Ru<sub>2</sub>TiNiAl<sub>4</sub> (P4mm, #99) / PBEsol / conventional cell volume: 108.3 Å³ / number of atoms in the cell: 8
Ti<sub>4</sub>AuZn (P4/mmm, #123) / PBEsol / unit-cell volume (Z = 1): 96.63 Å³
MgCd<sub>3</sub>Ge<sub>8</sub> (R-3m, #166) / PBEsol / unit-cell volume (hexagonal axes): 781.4 Å³ / number of formula units Z: 3
TiMo<sub>3</sub>Se<sub>7</sub>Te (P3m1, #156) / rev-vdW-DF2 / unit cell volume (Z = 1): 256.4 Å³
TiAsTe (C2/m, #12) / PET-MAD-S 1.6 (machine-learned potential) / unit cell volume (12 atoms): 247.2 Å³
cubic Rb<sub>2</sub>Se / r²SCAN / cell volume V: 522.1 Å³ / number of formula units Z: 4
Cd2Sn2S3Te (Pmmm) / PBEsol / unit cell volume: 187.9 Å³ / number of formula units Z: 1
La4Cu2Ga2Si2BrF (R3m) / r2SCAN+rVV10 / volume of the conventional unit cell (hexagonal axes): 823.7 Å³ / number of formula units Z: 3 / volume per atom: 22.88 Å³